IrAgPtNiAl4 (Pmmm)
functional: PET-OMat-S (machine-learned potential)
E_f: -0.62 eV/atom